{"compound": "Li3Co2CuO6 (lithium cobalt copper oxide)", "space_group": "C2/m", "method": "SevenNet-0 (machine-learned potential)", "conventional cell volume [Å³]": 204.8, "number of atoms in the cell": 24}
{"compound": "Ti3V3Al2C4", "space_group": "P-3m1", "method": "HSE06", "volume of the unit cell (Z = 1) [Å³]": 138.7}